Calculated properties

| crystal | symmetry | theory | result |
|---|---|---|---|
| Sn$_{4}$ZnSe$_{5}$ | I4, #79 | PET-OMat-S (machine-learned potential) | unit cell volume (Z = 2) 536.9 Å³ |
| Ba2Sr2CaO5 | Cm | r²SCAN | unit cell volume (20 atoms) 363.2 Å³ |
| SrPd$_{3}$Si | Imma, #74 | r²SCAN | unit cell volume (20 atoms) 400.6 Å³ |
| Ta$_{2}$WRu | F$\bar{4}$3m, #216 | AM05 | unit cell volume 254.1 Å³; number of atoms in the cell 16 |